Calculated properties

crystal  space group  system  theory  remark  result
KInW2O8 (potassium indium tungstate)  P-3m1, No. 164  -  r2SCAN meta-GGA  -  quadrupole coupling size (In) 48.1 MHz; highest NQR line (In) 8.02 MHz; field gradient Vzz (W) 3.48 ×10²¹ V/m²; field gradient's asymmetry (W) 0.00
Ca4Bi2S  I41/acd  -  r2SCAN+rVV10  -  calculated least direct gap with spin-orbit coupling 0.73 eV
Sc3AsSe2  C2/c  -  r2SCAN meta-GGA  -  magnetic moment 0.0 μB/atom
MgZnSeS  P3m1, No. 156  -  r2SCAN shifted to the HSE06 gap  -  onset of direct absorption at 1 per μm 3.12 eV; calculated onset above band gap 0.03 eV; onset of direct absorption at 10 per μm 4.09 eV; direct absorption at 589 nm 0.00 per μm; efficiency of an ideal solar cell 0.5 μm thick by direct absorption 3.3 %
RuNiCu5Al  Pmm2  at 2 GPa  optPBE-vdW  -  density of states within about 0.2 eV of the Fermi level 0.784 states/eV per atom
trigonal potassium hexafluorogermanate  -  Sb replacing Ge  r2SCAN with HSE06 band edges  -  zero phonon line (hole capture at charge 0) 5.61 eV; relaxation energy (hole capture at charge 0) 1.98 eV; mean phonon energy (hole capture at charge 0) 61 meV; lower bound on the Huang Rhys factor (hole capture at charge 0) 32.4; emission peak if radiative (hole capture at charge 0) 3.63 eV
LaMg2MnH8  P-3m1, No. 164  -  r2SCAN meta-GGA  -  quadrupole coupling size (Mg) 2.86 MHz; highest NQR line (Mg) 0.857 MHz; field gradient Vzz (Mn) 0.30 ×10²¹ V/m²; field gradient's asymmetry (Mn) 0.00; quadrupole coupling size (Mn) 2.41 MHz; highest NQR line (Mn) 0.722 MHz
vulcanite copper monotelluride  -  -  PBEsol + spin-orbit coupling  -  plasma energy (a) 7.6 eV; plasma energy (b) 4.6 eV; plasma energy (c) 1.4 eV
Pt2CoAl2  I4/mmm  -  r2SCAN meta-GGA  -  largest spin moment on one atom 1.972 μB
SnGeTe3  P-31m, No. 162  -  r2SCAN+rVV10  -  free path beyond which half of the heat is carried at 300 K by the Boltzmann equation in r2SCAN 29.7 nm; share of the heat-carrying phonons' scattering that is by four-phonon collisions at 300 K by the Boltzmann equation in r2SCAN 6.9 %; rise in the lattice thermal conductivity in r2SCAN with dispersion forces at 300 K with one isotope of each element 1.2 %
Cu2MgSiSSe3  Cm, No. 8  same cell size and shape as Cu2MnSiSSe3  r2SCAN meta-GGA  -  onset of strong absorption (10 per μm) 2.602 eV; reflectance at 589 nm 25.00 %; refractive index at 589 nm 2.995; extinction coefficient at 589 nm 0.118; refractive index at 193 nm 2.525; extinction coefficient at 193 nm 1.724
Cu2GeS2Te  Imm2, No. 44  [010] axis strained by +2%, remaining dimensions unchanged  r2SCAN meta-GGA  -  calculated band gap 0.3 eV
K2LiPuBr6  P21/c, No. 14  -  r2SCAN+rVV10 shifted to the HSE06 gap  -  refractive index at long wavelengths 1.72; electronic permittivity 2.96; refractive index at 589 nm 1.74; birefringence at long wavelengths 0.009; birefringence at 589 nm 0.010; Abbe number 42
MoN (molybdenum mononitride)  P3m1, No. 156  vanadium replacing Mo, sublattice concentration 1/18  PET-OMAD-S (machine-learned potential)  -  substitution energy -1.9 eV
K2MnCr2Se6  C2/m  -  r2SCAN+rVV10  -  formation energy -1.0 eV/atom
monoclinic aluminum niobate  -  Nb-on-Al antisite defect  HSE06 hybrid DFT  -  transition level above valence band (+2/+1) 3.38 eV; transition level below conduction band (+2/+1) 1.29 eV; transition level above valence band (+1/0) 3.63 eV; transition level below conduction band (+1/0) 1.04 eV; transition level above valence band (0/-1) 4.01 eV; transition level below conduction band (0/-1) 0.66 eV
Li2CaHfF8  I-4, No. 82  -  r2SCAN meta-GGA  -  rms displacement along one axis at 298 K (Li) 0.115 Å; rms displacement along one axis at 298 K (Ca) 0.086 Å; rms displacement along one axis at 298 K (Hf) 0.075 Å; rms displacement along one axis at 298 K (F) 0.107 Å
Cu2ZnSnSe3S  Cm  -  r2SCAN meta-GGA  doubtful: differences from other cells or methods may come from unequal k-meshes, smearings or other settings  lowest optical phonon at the zone centre (negative if imaginary) 61.40 cm⁻¹
In4S2SeTe3  Imm2, No. 44  -  BEEF-vdW  -  formation energy -0.2 eV/atom
Ta3N5  Cmcm  interstitial N  r2SCAN with HSE06 band edges  -  zero phonon line (electron capture at charge +1) 1.21 eV; relaxation energy (electron capture at charge +1) 0.89 eV; mean phonon energy (electron capture at charge +1) 64 meV; lower bound on the Huang Rhys factor (electron capture at charge +1) 14.0; classical barrier to nonradiative capture (electron capture at charge +1) 0.03 eV
Ba2AsTaO6  Fm-3m, No. 225  -  r2SCAN meta-GGA  -  calculated smallest direct gap 2.611 eV
Mg5ZrPd6  Immm, No. 71  -  r2SCAN meta-GGA  -  permittivity at 633 nm (ε1) -8.6; permittivity at 633 nm (ε2) 14
ReOs3Ir3  P63/m, No. 176  -  r2SCAN meta-GGA  -  formation energy -0.1 eV/atom
Sc6Zr2Ag  -  (10-10)-cut slab, film thickness ~15 Å, plane indexed on the ordered lattice, Lu replacing the outermost Sc atoms  HSEsol  -  density of states within about 0.2 eV of the Fermi level 1.057 states/eV per atom
HfO2  Pca21  Mg on Hf's site next to Si on Hf's site  r2SCAN meta-GGA  -  transition level above valence band (-2/-3) 4.29 eV
Y3ZnAl2  P4/mmm  -  r2SCAN meta-GGA  -  density 4.612 g/cm³; mean distance to the nearest neighbour 3.099 Å; lattice constant a 3.555 Å; lattice constant c 11.00 Å; mean distance from the Y site to its 14 nearest neighbours 3.317 Å
MnFePtNi  Imm2, No. 44  -  DFT (PBEsol)  -  formation energy -0.1 eV/atom
Sc2W3Si4  Pnma  neutral Sc vacancy, Sc-rich  r2SCAN meta-GGA  -  unrelaxed formation energy 3.62 eV; change of net moment 0.0 μB
In4Se3 (tetraindium triselenide)  R-3m, No. 166  -  vdW-DF3-opt1  -  density of states within about 0.2 eV of the Fermi level 0.428 states/eV per atom
BaYPt2Zn2  P-3m1  -  r2SCAN meta-GGA  -  nearest neighbours (Pt–Zn) 2.56 Å; nearest neighbours (Y–Pt) 3.01 Å; nearest neighbours (Ba–Zn) 3.52 Å
LiCo(CO3)2  R-3, No. 148  -  r2SCAN+U  -  energy above hull 4 meV/atom; density 3.62 g/cm³
Ag4RhCu  I422, No. 97  same cell size and shape as Mg4RhCu  AM05  -  density of states within about 0.2 eV of the Fermi level 0.465 states/eV per atom